DFT results

potassium phosphide in P6₃/mmc, No. 194 by HSE06 -> calculated band gap 0.88 eV